We ran r²SCAN+rVV10 on Ti2TeS3 in Pm and found that its average Bader volume of Ti is 9.2 Å^3, its average Bader volume of Te is 33.5 Å^3 and its average Bader volume of S is 26.2 Å^3.
We ran DFT (r2SCAN) on Sr2Pd15Au2 in R-3m and found that its average Bader volume of Sr is 17.6 Å^3, its average Bader volume of Pd is 17.2 Å^3 and its average Bader volume of Au is 19.0 Å^3.
We ran DFT (r2SCAN) on AlPtTi2 in Immm and found that its average Bader volume of Ti is 11.1 Å^3, its average Bader volume of Pt is 27.7 Å^3 and its average Bader volume of Al is 12.7 Å^3.
We ran r²SCAN+rVV10 on hexagonal barium zirconium selenide and found that its average Bader volume of Ba is 29.0 Å^3, its average Bader volume of Zr is 13.0 Å^3 and its average Bader volume of Se is 33.3 Å^3.
When GeSiS3 in P21/c is calculated with r²SCAN+rVV10, the average Bader volume of Ge is 21.6 Å^3, the average Bader volume of Si is 5.7 Å^3 and the average Bader volume of S is 29.4 Å^3.
When Rh4Mg in I4/m is calculated with DFT (r2SCAN), the average Bader volume of Mg is 4.9 Å^3 and the average Bader volume of Rh is 16.4 Å^3.
When Pd8ZnSe2 in Cm is calculated with DFT (r2SCAN), the average Bader volume of Pd is 16.1 Å^3, the average Bader volume of Zn is 12.0 Å^3 and the average Bader volume of Se is 15.6 Å^3.
We ran DFT (r2SCAN) on Zr2Zn2Al in P4/mbm and found that its average Bader volume of Zr is 16.4 Å^3, its average Bader volume of Zn is 20.7 Å^3 and its average Bader volume of Al is 16.3 Å^3.
When LiAsTeO6 in P-31c is calculated with DFT (r2SCAN), the average Bader volume of Li is 3.6 Å^3, the average Bader volume of As is 5.9 Å^3, the average Bader volume of Te is 8.6 Å^3 and the average Bader volume of O is 13.7 Å^3.
We ran r²SCAN+U on Mo2TaO8 in Cm and found that its average Bader volume of Ta is 9.4 Å^3, its average Bader volume of Mo is 11.1 Å^3 and its average Bader volume of O is 17.3 Å^3.
When YbCl2 in Pbca is calculated with DFT (r2SCAN), the average Bader volume of Yb is 16.5 Å^3 and the average Bader volume of Cl is 29.0 Å^3.
We ran DFT (r2SCAN) on Ga3RhSc2YGe2 in Amm2 and found that its average Bader volume of Y is 15.2 Å^3, its average Bader volume of Sc is 11.8 Å^3, its average Bader volume of Rh is 21.7 Å^3, its average Bader volume of Ga is 17.0 Å^3 and its average Bader volume of Ge is 25.3 Å^3.
When YNiSO7H3 in Pnma is calculated with r²SCAN+U, the average Bader volume of Y is 12.4 Å^3, the average Bader volume of Ni is 8.8 Å^3, the average Bader volume of H is 1.9 Å^3, the average Bader volume of S is 3.5 Å^3 and the average Bader volume of O is 14.2 Å^3.
When Sn2AgTeSe2 in Cmc21 is calculated with r²SCAN+rVV10, the average Bader volume of Ag is 23.6 Å^3, the average Bader volume of Sn is 25.3 Å^3, the average Bader volume of Te is 34.8 Å^3 and the average Bader volume of Se is 30.3 Å^3.
When In7Sr2Ge in P-4m2 is calculated with DFT (r2SCAN), the average Bader volume of Sr is 22.9 Å^3, the average Bader volume of In is 30.2 Å^3 and the average Bader volume of Ge is 29.0 Å^3.
We ran DFT (r2SCAN) on Ca2RuIr3Ge4 in P-4m2 and found that its average Bader volume of Ca is 13.1 Å^3, its average Bader volume of Ru is 19.4 Å^3, its average Bader volume of Ir is 24.1 Å^3 and its average Bader volume of Ge is 15.5 Å^3.
When MoFeRh6 in P4/mmm is calculated with DFT (r2SCAN), the average Bader volume of Mo is 12.2 Å^3, the average Bader volume of Fe is 10.2 Å^3 and the average Bader volume of Rh is 14.6 Å^3.
We ran DFT (r2SCAN) on Ga4PdIr3Y2 in P-4m2 and found that its average Bader volume of Y is 15.4 Å^3, its average Bader volume of Ir is 24.9 Å^3, its average Bader volume of Pd is 19.0 Å^3 and its average Bader volume of Ga is 13.7 Å^3.
When LaTiO2N in P21 is calculated with DFT (r2SCAN), the average Bader volume of La is 17.7 Å^3, the average Bader volume of Ti is 7.0 Å^3, the average Bader volume of O is 12.1 Å^3 and the average Bader volume of N is 12.8 Å^3.
We ran DFT (r2SCAN) on Ir2Ni15Y2 in R-3m and found that its average Bader volume of Y is 13.9 Å^3, its average Bader volume of Ni is 12.0 Å^3 and its average Bader volume of Ir is 16.9 Å^3.
When IrMo2Ti8 in C2/m is calculated with DFT (r2SCAN), the average Bader volume of Ti is 12.4 Å^3, the average Bader volume of Mo is 24.3 Å^3 and the average Bader volume of Ir is 29.6 Å^3.
When K3Na3CuBr8 in C2/m is calculated with r²SCAN+U+rVV10, the average Bader volume of K is 21.4 Å^3, the average Bader volume of Na is 9.7 Å^3, the average Bader volume of Cu is 13.0 Å^3 and the average Bader volume of Br is 41.6 Å^3.
We ran DFT (r2SCAN) on Bi2Sn2Au2Pt in C2/m and found that its average Bader volume of Pt is 24.4 Å^3, its average Bader volume of Au is 24.7 Å^3, its average Bader volume of Sn is 20.5 Å^3 and its average Bader volume of Bi is 28.0 Å^3.
We ran DFT (r2SCAN) on Fe2V5 in C2/m and found that its average Bader volume of V is 11.7 Å^3 and its average Bader volume of Fe is 15.1 Å^3.